Computed values

r2SCAN+U gives the VCuO2(100) surface [C2/m] (on: cation) a CO adsorption energy (ΔE_ads) at a cationic metal or metalloid center of -0.69 eV, a H2O adsorption energy (ΔE_ads) at a cationic metal or metalloid center of -0.79 eV and a relative energy of adsorption ΔEad(CO) − ΔEad(H2O) at a surface metal or metalloid ion of 0.09 eV. r2SCAN+U predicts that the Ti2PdO6(100) surface [P4_2/mnm] (on: cation) has a CO adsorption energy (ΔE_ads) at a cationic metal or metalloid center of -1.52 eV, a H2O adsorption energy (ΔE_ads) at a cationic metal or metalloid center of -2.04 eV and a relative energy of adsorption ΔEad(CO) − ΔEad(H2O) at a surface metal or metalloid ion of 0.52 eV.